Calculated properties

| crystal | symmetry | method | net magnetic moment μ [μB/atom] |
|---|---|---|---|
| L12 Zr₃Al | - | DFT-r2SCAN | 0.00 |
| tungsten sulfide tetrachloride | I4, #79 | r²SCAN+D4 | 0.00 |
| β-TaON | P21/c | r²SCAN+rVV10 | 0.00 |
| Al(OH)2F | P21/c | r²SCAN+rVV10 | 0.00 |
| Y₂O | I4₁/amd, #141 | DFT-r2SCAN | 0.00 |
| RbKCrCl4 | P21 | r²SCAN+rVV10 | 0.00 |
| CaSc₂Ge₂ | I4/mmm, #139 | DFT-r2SCAN | 0.00 |
| Cs₃Li₂Y₅O₁₀ | R3m, #160 | DFT-r2SCAN | 0.00 |
| Li₄YCl₅ | P6₃/mmc, #194 | DFT-r2SCAN | 0.00 |
| InSnPS | P3m1, #156 | r²SCAN+rVV10 | 0.00 |
| CaMgNi2N2 | P-4m2 | DFT-r2SCAN | 0.33 |
| Mn₂Ru | Pnma, #62 | DFT-r2SCAN | 0.00 |